Computed values

formula, space group, method, remark, result
HgIn2O4, Fd-3m, hybrid DFT (HSE06), -, unit cell volume (Z = 8) 798.9 Å³
As3 S1 Sn4, Cmmm, SevenNet-0 (machine-learned potential), -, unit cell volume (16 atoms) 392.6 Å³
IrGa2, C2/m, DFT (r2SCAN), -, unit cell volume 185.2 Å³; number of formula units Z 4
Al3 N3 O4 Si2, I-4m2, MACE-MPA-0 (machine-learned potential), -, unit cell volume 218.2 Å³; number of formula units Z 2; volume per atom 9.094 Å³
Br3 K1 Sn1, Cmcm, r2SCAN+rVV10, -, unit cell volume (Z = 4) 658.2 Å³; volume per atom 32.91 Å³
Cu1 S6 Ta1 Ti2, R-3, r2SCAN+rVV10, -, "unit cell volume (hexagonal axes, Z = 3) 524.4 Å³; volume per atom 17.48 Å³"
Ge1 Hf2 O8 Zr1, I-4, PBEsol0, -, unit cell volume 253.8 Å³; number of formula units Z 2
LaFeO3, Imma, DFT (r2SCAN), -, unit cell volume 241.8 Å³; number of atoms in the cell 20; volume per atom 12.09 Å³
Sb4 Te3, R3m, rev-vdW-DF2, -, unit cell volume (hexagonal axes) 695.5 Å³; number of atoms in the cell 21
Pt2Se3Te, P3m1, HSE06+D3(BJ), -, unit cell volume 119.6 Å³; number of atoms in the cell 6
Cd4 Cu3 Ni2 Zn3, Amm2, r2SCAN+rVV10, -, unit cell volume (24 atoms) 343.2 Å³
Cu2 Se2 Sr1, P-3m1, r2SCAN+D3(BJ), -, unit cell volume (Z = 1) 102.9 Å³; volume per atom 20.58 Å³
Ta3NbCN3, Pm, DFT (PBEsol), -, unit cell volume (8 atoms) 86.17 Å³
Ag2 As2 Au1 K3, C2/m, hybrid DFT (HSE06), -, unit cell volume 454.6 Å³; number of atoms in the cell 16
Al1 Cu1, P-6m2, DFT (PBEsol), -, unit cell volume (Z = 1) 26.53 Å³
Lu1 Nb1 O4, P21, SevenNet-l3i5 (machine-learned potential), -, unit cell volume (12 atoms) 143.9 Å³
Ga1 In1 N4 Y2, Amm2, DFT (r2SCAN), -, unit cell volume 252.0 Å³; number of atoms in the cell 16
CsLiO, P4/nmm, TPSS, doubtful: it relaxed to a cell whose proportions differ from the given one's by over 8%, unit cell volume 126.7 Å³; number of formula units Z 2
Hg5Mg2Se7, R-3m, DFT (r2SCAN), -, "unit cell volume (hexagonal axes, Z = 3) 962.7 Å³"
Rb5In4I9, P-3m1, DFT (r2SCAN), -, unit cell volume (Z = 1) 850.5 Å³; volume per atom 47.25 Å³
BaHSeBr, P63mc, SevenNet-l3i5 (machine-learned potential), -, unit cell volume 266.4 Å³; number of formula units Z 2
ScIn2GaN4, Cm, DFT (LDA), -, unit cell volume 221.5 Å³; number of atoms in the cell 16
Ni5GeGa, P4/mmm, BLYP, -, unit cell volume 92.09 Å³; number of formula units Z 1
Ag2 Au1 In1, I4/mmm, DFT (r2SCAN), -, unit cell volume 146.9 Å³; number of formula units Z 2
TiW5, P-3m1, LAK, -, unit cell volume (Z = 1) 98.54 Å³
Ga1 Pt2 Y1 Zn1, I-4m2, DFT (r2SCAN), -, unit cell volume 182.7 Å³; number of formula units Z 2; volume per atom 18.27 Å³
alpha-Na2B4O7, -, AM05, -, unit cell volume 611.5 Å³; number of formula units Z 4
O2 Ti1, P3221, Buckingham (force field), -, unit cell volume 192.6 Å³; number of formula units Z 3
C16 FeZr2, -, PET-OMat-S (machine-learned potential), -, unit cell volume 224.8 Å³; number of formula units Z 4
Hf1 Ni1 Si2, Pmn21, HSE12s, -, unit cell volume (Z = 2) 111.6 Å³
Pt3Au2Cu, P-3m1, DFT (LDA), -, unit cell volume 88.49 Å³; number of atoms in the cell 6; volume per atom 14.75 Å³
Mo2 Se5, P1, r2SCAN+rVV10, -, unit cell volume 1393 Å³; number of formula units Z 9; volume per atom 22.11 Å³